With r2SCAN, we obtain for K4P2S6·4H2O (P2_1/c) a distance to the next valence band of 0.00 eV. Calculations on BBaBiSe4 (P2_1/m) with r2SCAN+rVV10 yield a distance to the next valence band of 0.24 eV. Calculations on Rb2Cu2TiS4 (P42/mcm) with r2SCAN yield a distance to the next valence band of 0.00 eV. With r2SCAN+rVV10, we obtain for C4H6FN3Zn (I-42d) a distance to the next valence band of 0.00 eV. Calculations on AgZnRhF6 (P-31c) with r2SCAN yield a distance to the next valence band of 0.00 eV. Calculations on F6HfRb2 (P4_2/mnm) with r2SCAN yield a distance to the next valence band of 0.00 eV. Calculations on C14H13F3O5 (P-1) with r2SCAN+rVV10 yield a distance to the next valence band of 0.18 eV. With r2SCAN, we obtain for AgAuO4Y2 (P-6m2) a distance to the next valence band of 0.40 eV. Calculations on BeKO4P (Pna2_1) with r2SCAN yield a distance to the next valence band of 0.06 eV. Calculations on C9H16B10O (P-1) with r2SCAN+rVV10 yield a distance to the next valence band of 0.23 eV. Calculations on pectolite (Ca2HNaO9Si3) with r2SCAN yield a distance to the next valence band of 0.00 eV. With r2SCAN+rVV10, we obtain for C6H14O2S2 (P-1) a distance to the next valence band of 0.52 eV.